1. NbTiZn4 in F-43m: DFT-LDA DOS near E_F (about ±0.2 eV) 1.133 states/eV per atom
2. MgO6Ru2 in P42/mnm: r²SCAN + spin-orbit coupling anisotropy constant K -2.67 MJ/m³, magnetic anisotropy energy (MAE) -0.80 meV per magnetic atom